Simulation summary

DFT (r2SCAN) gives UGeTe (No. 139) a volume of the unit cell of 307.1 Å³ and a number of formula units Z of 4.
PET-MAD-S 1.6 (machine-learned potential) gives CaAlIn$_5$ (No. 123) a volume of the unit cell of 178.5 Å³ and a number of atoms in the cell of 7.
DFT (r2SCAN) gives CsLi$_3$Ta$_4$O$_{12}$ (No. 204) a volume of the unit cell of 463.5 Å³ and a number of formula units Z of 2.
SevenNet-l3i5 (machine-learned potential) gives Rh$_2$AgGe (No. 221) a volume of the unit cell of 238.0 Å³ and a number of formula units Z of 4.
DFT (r2SCAN) gives BeAl$_2$SiN$_4$ (No. 121) a volume of the unit cell of 150.4 Å³, a number of atoms in the cell of 16 and a volume per atom of 9.402 Å³.
r2SCAN+rVV10 gives Rb$_3$PaU$_2$Te$_6$ (No. 12) a volume of the unit cell of 910.1 Å³ and a number of atoms in the cell of 24.
DFT (r2SCAN) predicts that MgZrN$_2$ (No. 59) has a volume of the unit cell (8 atoms) of 91.52 Å³.
hybrid DFT (HSE06) predicts that Y$_2$HfO$_5$ (No. 8) has a volume of the unit cell of 427.5 Å³ and a number of formula units Z of 4.